DFT results

Within GGA-PBEsol, Al5Mn3 (space group No. 139) is found to have a phonon-limited resistivity at 300 K along the best direction of 15.72 μΩ cm, a mean spin polarisation of a current that phonons alone scatter of 20 %, a size of the mean spin polarisation of a current that phonons alone scatter of 20 % and a largest spin polarisation along any direction of a current that phonons alone scatter of 43 %.